DFT results

When a neutral Sn-on-As antisite in Ba2GaSnAs in P-1 (30-atom cell) is calculated with GGA-PBEsol (remark: doubtful: the moment doesn't fit the electron count, so bands are partly filled on this k-mesh), the net spin magnetic moment per cell is 0.833 μ_B and the largest local magnetic moment (spin contribution) is 0.125 μ_B.
We ran r2SCAN meta-GGA on substitutional Hg on the Cu site in orthorhombic YCuO$_3$ in Pbcm (1 in 8) and found that its net spin magnetic moment per cell is 1 μ_B and its largest local magnetic moment (spin contribution) is 0.221 μ_B.
We ran r2SCAN meta-GGA on substitutional Hf on the Sc site in cubic ScCoNiGa in F$\bar{4}$3m (1 in 8) (remark: doubtful: two programs disagree under PBEsol) and found that its net spin magnetic moment per cell is 9.223 μ_B.
When substitutional S on the Cl site (site 2 of 2) in tetragonal Ag$_4$Cl$_3$Br in I$\bar{4}$2m (1 in 12) is calculated with r2SCAN+D3(BJ)-ATM (remark: doubtful), the net spin magnetic moment per cell is 0.333 μ_B and the largest local magnetic moment (spin contribution) is 0.099 μ_B.
We ran GGA-PBEsol on Cu substituting for Mn in K2MnSe2 in Ibam (1 in 6) (remark: not the ground state) and found that its net spin magnetic moment per cell is 24 μ_B and its largest local magnetic moment (spin contribution) is 4.182 μ_B.
When a neutral B vacancy defect in monoclinic SrYBS$_4$ in P2$_1$/m (28-atom cell) is calculated with r2SCAN+D3(BJ)-ATM, the net spin magnetic moment per cell is 0.925 μ_B and the largest local magnetic moment (spin contribution) is 0.216 μ_B.
When Mg substituting for Cu in orthorhombic CuGeO3 in Pmma (25% Mg) is calculated with PBEsol+U+D3 (remark: not the ground state), the net spin magnetic moment per cell is 3 μ_B and the largest local magnetic moment (spin contribution) is 0.696 μ_B.
When a neutral As vacancy in Rb2GeAs2 in Ibam (30-atom cell) is calculated with r2SCAN meta-GGA, the net spin magnetic moment per cell is 1 μ_B and the largest local magnetic moment (spin contribution) is 0.163 μ_B.
When substitutional Pb on the Al site (site 3 of 3) in rhombohedral Ga$_4$Al$_3$P$_4$As$_3$ in R3m (1 in 9) is calculated with r2SCAN+rVV10 (remark: doubtful: the k-mesh, or the interpolation on it, may be too coarse), the net spin magnetic moment per cell is 0.250 μ_B and the largest local magnetic moment (spin contribution) is 0.031 μ_B.
When a neutral K vacancy defect (3-fold site) in cubic KBiO$_3$ in Pn$\bar{3}$ (60-atom cell) is calculated with optB88-vdW (remark: doubtful: the moment doesn't fit the electron count, so bands are partly filled on this k-mesh), the net spin magnetic moment per cell is 0.722 μ_B and the largest local magnetic moment (spin contribution) is 0.032 μ_B.
We ran PBE0 on Cr substituting for Al (next to 3 C) in Al6C3N2 in R-3m (1 in 18) (remark: doubtful: the moment doesn't fit the electron count, so bands are partly filled on this k-mesh) and found that its net spin magnetic moment per cell is 1.667 μ_B and its largest local magnetic moment (spin contribution) is 1.976 μ_B.
We ran B3LYP on substitutional Na on the Mg site in monoclinic MgMoF$_5$ in C2/c (1 in 4) (remark: not the ground state) and found that its net spin magnetic moment per cell is 11 μ_B and its largest local magnetic moment (spin contribution) is 1.919 μ_B.
When substitutional Lu on the Ca site in monoclinic CaHfSiO$_5$ in C2/c (25% Lu) is calculated with r2SCAN meta-GGA (remark: doubtful: the moment doesn't fit the electron count, so bands are partly filled on this k-mesh), the net spin magnetic moment per cell is 0.552 μ_B and the largest local magnetic moment (spin contribution) is 0.050 μ_B.
When a neutral O vacancy (site 4 of 5) in LiMnPO5 in P-1 (32-atom cell) is calculated with r2SCAN meta-GGA, the net spin magnetic moment per cell is 0.000 μ_B and the largest local magnetic moment (spin contribution) is 3.234 μ_B.
When a neutral S vacancy defect (site 3 of 4) in orthorhombic Y$_2$MnS$_4$ in Cmc2$_1$ (28-atom cell) is calculated with DFT-LDA (remark: not the ground state), the net spin magnetic moment per cell is 18 μ_B and the largest local magnetic moment (spin contribution) is 4.223 μ_B.
We ran optB88-vdW on substitutional Sn on the Nb site in cubic Ba$_2$AlNbO$_6$ in Fm$\bar{3}$m (1 in 4) (remark: doubtful) and found that its net spin magnetic moment per cell is 0.002 μ_B and its largest local magnetic moment (spin contribution) is 0.000 μ_B.